compound	space group	functional	unit cell volume [Å³]	number of atoms in the cell
Pd2CuAl3	P4/mmm	HSE12s	83.31	6